{"compound": "Y2Fe3S6", "space_group": "C2/m", "method": "DFT (r2SCAN)", "unit cell volume [Å³]": 443.1, "number of atoms in the cell": 22}
{"compound": "CaMgIn2", "space_group": "Fm-3m", "method": "DFT (r2SCAN)", "cell volume [Å³]": 403.7, "number of formula units Z": 4, "volume per atom [Å³]": 25.23}
{"compound": "hexagonal CaCo6Sb3As", "space_group": "P-6m2", "method": "DFT-PBE", "unit cell volume [Å³]": 169.6, "number of atoms in the cell": 11, "volume per atom [Å³]": 15.42}
{"compound": "YIrGa", "space_group": "Pnma", "method": "DFT (r2SCAN)", "unit cell volume (Z = 4) [Å³]": 227.4, "volume per atom [Å³]": 18.95}
{"compound": "VTiC2", "space_group": "P-6m2", "method": "DFT (r2SCAN)", "unit cell volume (4 atoms) [Å³]": 38.09}
{"compound": "tetragonal Al3P2As", "space_group": "I-4m2", "method": "DFT (r2SCAN)", "cell volume [Å³]": 254.9, "number of formula units Z": 2}
{"compound": "ZrPd2Cu", "space_group": "I4/mmm", "method": "r2SCAN+SOC", "volume of the conventional unit cell (Z = 2) [Å³]": 123.9}
{"compound": "orthorhombic Sc5Mn2C7", "space_group": "Cmmm", "method": "DFT (r2SCAN)", "conventional cell volume [Å³]": 329.8, "number of atoms in the cell": 28}
{"compound": "cubic TiMoCo4", "space_group": "F-43m", "method": "DFT-PBE", "volume of the unit cell [Å³]": 289.8, "number of formula units Z": 4}
{"compound": "beta-WSi2", "method": "DFT (r2SCAN)", "unit cell volume (Z = 3) [Å³]": 120.2}
{"compound": "hexagonal ScCu2", "space_group": "P6/mmm", "method": "DFT-PBEsol", "volume of the unit cell (3 atoms) [Å³]": 44.93}
{"compound": "HfZr3O8", "space_group": "Pmmm", "method": "DFT-PBE", "conventional cell volume [Å³]": 156.2, "number of atoms in the cell": 12}
{"compound": "monoclinic NaLu2RuO6", "space_group": "P21/c", "method": "DFT (r2SCAN)", "unit cell volume (20 atoms) [Å³]": 236.4, "volume per atom [Å³]": 11.82}
{"compound": "rhombohedral Rb3LiSb4O12", "space_group": "R3", "method": "DFT (r2SCAN)", "unit cell volume (hexagonal axes) [Å³]": 991.2, "number of atoms in the cell": 60}
{"compound": "monoclinic Ag3TiF7", "space_group": "Cm", "method": "DFT (LDA)", "volume of the unit cell [Å³]": 270.0, "number of formula units Z": 2}
{"compound": "monoclinic ErNbO4", "space_group": "C2/c", "method": "hybrid DFT (HSE06)", "unit cell volume [Å³]": 287.3, "number of formula units Z": 4, "volume per atom [Å³]": 11.97}
{"compound": "cubic YSi", "space_group": "Fm-3m", "method": "DFT-PBE", "cell volume (8 atoms) [Å³]": 196.5}
{"compound": "orthorhombic CsTaS3", "space_group": "Cmc21", "method": "r2SCAN+rVV10", "cell volume V (Z = 4) [Å³]": 557.4}
{"compound": "trigonal Rb2ZrF6", "space_group": "P-3m1", "method": "RPBE", "volume of the unit cell (Z = 1) [Å³]": 187.5}
{"compound": "tetragonal Li2TlAsS4", "space_group": "I-42m", "method": "hybrid DFT (HSE06)", "unit cell volume (Z = 2) [Å³]": 364.7}
{"compound": "tetragonal Ni2PtGe", "space_group": "I4/mcm", "method": "DFT-PBE", "unit cell volume (16 atoms) [Å³]": 207.5}
{"compound": "InAsO4", "space_group": "Cmcm", "method": "hybrid DFT (HSE06)", "volume of the unit cell (24 atoms) [Å³]": 318.0, "volume per atom [Å³]": 13.25}
{"compound": "1T-MoSe2", "method": "vdW-DF-C09", "unit cell volume (Z = 1) [Å³]": 60.34}
{"compound": "Ti2Ni2Cu2InAl", "space_group": "P-4m2", "method": "DFT-PBEsol", "volume of the unit cell [Å³]": 107.6, "number of formula units Z": 1}
{"compound": "orthorhombic Mg2In", "space_group": "Immm", "method": "DFT (r2SCAN)", "unit-cell volume (Z = 2) [Å³]": 135.4, "volume per atom [Å³]": 22.57}
{"compound": "Zn2SeTe", "space_group": "P2", "method": "MACE-MPA-0 (machine-learned potential)", "unit-cell volume [Å³]": 288.0, "number of formula units Z": 3}
{"compound": "rhombohedral MoB3", "space_group": "R-3m", "method": "DFT (r2SCAN)", "cell volume (hexagonal axes, 24 atoms) [Å³]": 219.4}
{"compound": "hexagonal Au2AgGa", "space_group": "P-6m2", "method": "DFT-PBE", "unit cell volume [Å³]": 70.98, "number of formula units Z": 1}
{"compound": "rhombohedral CrTi4Se8", "space_group": "R-3m", "method": "DFT (r2SCAN)", "cell volume V (hexagonal axes) [Å³]": 854.1, "number of atoms in the cell": 39}
{"compound": "NiAs-type PtSn", "method": "AM05", "conventional cell volume (Z = 2) [Å³]": 79.76}
{"compound": "tetragonal Ba2PdF6", "space_group": "I4/mmm", "method": "MACE-MPA-0 (machine-learned potential)", "remark": "doubtful: it relaxed to a cell whose proportions differ from the given one's by over 8%", "cell volume V (18 atoms) [Å³]": 303.7}
{"compound": "Cu3Si2", "space_group": "R-3m", "method": "hybrid DFT (HSE06)", "unit cell volume (hexagonal axes) [Å³]": 189.2, "number of formula units Z": 3}